LaV3O9 [P21/m], N on O's site, site 4f at 0.39 0.59 0.56 by r2SCAN with HSE06 band edges (remark: further charges may be stable) → transition level above valence band (+3/+2) 1.56 eV, transition level below conduction band (+3/+2) 2.64 eV, transition level above valence band (+2/+1) 1.81 eV, transition level below conduction band (+2/+1) 2.40 eV, transition level above valence band (+1/-1) 1.98 eV, transition level below conduction band (+1/-1) 2.22 eV
Bi<sub>2</sub>MgO<sub>4</sub> [No. 12], Bi vacancy by r2SCAN with HSE06 band edges → transition level above valence band (+3/+2) 0.08 eV, transition level below conduction band (+3/+2) 3.15 eV, transition level above valence band (+2/+1) 0.62 eV, transition level below conduction band (+2/+1) 2.61 eV, transition level above valence band (+1/0) 0.85 eV, transition level below conduction band (+1/0) 2.38 eV
rubidium hexachloroplatinate [No. 225], Rb vacancy by r2SCAN+rVV10 with HSE06 band edges (remark: further charges may be stable) → transition level above valence band (0/-1) 0.97 eV, transition level below conduction band (0/-1) 2.18 eV
2H-tungsten disulfide, C on the S site paired with Mo on the W site by r²SCAN → transition level above valence band (0/-1) 0.35 eV, transition level above valence band (-1/-2) 1.16 eV
FeSi4P4 [P1], S on P's site, site 1a at 0.16 0.01 0.31 by HSE → transition level above valence band (+1/0) 1.83 eV, transition level below conduction band (+1/0) 0.04 eV
gallium nitride, Be on the Ga site paired with Li on the Ga site by HSE → transition level above valence band (-2/-3) 2.05 eV, transition level below conduction band (-2/-3) 1.14 eV
silicon, Sn at a substitutional site paired with Zn at a substitutional site by r²SCAN → transition level above valence band (0/-1) 0.27 eV, transition level above valence band (-1/-2) 0.72 eV
R-niobium(V) oxide, O vacancy, site 4i at 0.15 0 0.51 by r2SCAN with HSE06 band edges (remark: further charges may be stable) → transition level above valence band (+2/+1) 3.33 eV
Sr<sub>2</sub>Sn [No. 62], Sr interstitial by HSE (remark: further charges may be stable) → transition level above valence band (+2/+1) 0.56 eV, transition level below conduction band (+2/+1) 0.03 eV, transition level above valence band (+1/0) 0.59 eV, transition level below conduction band (+1/0) 0.00 eV
monoclinic zirconium dioxide [No. 14], Ru on the Zr site by DD-RSH-CAM → transition level above valence band (-3/-4) 5.82 eV, transition level below conduction band (-3/-4) 0.45 eV
rhombohedral antimony(III) telluride, Sb interstitial by r2SCAN+rVV10 with HSE06 band edges → transition level above valence band (+3/-1) 0.21 eV, transition level below conduction band (+3/-1) 0.22 eV
a-Y<sub>2</sub>O<sub>3</sub>, interstitial C, mean over sites by HSE (remark: this method failed its lab check; a learned potential made the glass) → transition level above valence band (0/-1) 3.35 eV, transition level below conduction band (0/-1) 1.81 eV, transition level above valence band (-1/-2) 3.66 eV, transition level below conduction band (-1/-2) 1.50 eV, transition level above valence band (-2/-3) 4.35 eV, transition level below conduction band (-2/-3) 0.80 eV